GFN1-xTB (tight binding) run on ordered Si₀.₅Sn₀.₅ [#24] (remark: doubtful: it relaxed to a cell whose proportions differ from the given one's by over 8%) finished: unit cell volume (16 atoms) = 404.4 Å³